crystal, symmetry, functional, volume of the conventional unit cell [Å³], number of formula units Z
sodium lead oxide (Na₆PbO₅), I4mm, DFT-r2SCAN, 327.7, 2